| Compound | Space group | Functional | Result |
|---|---|---|---|
| PtCoNi | P3m1 | DFT-LDA | volume of the unit cell 72.09 Å³; number of formula units Z 2; volume per atom 12.02 Å³ |
| B1 lead selenide | - | GFN1-xTB (tight binding) | volume of the unit cell (Z = 4) 207.8 Å³ |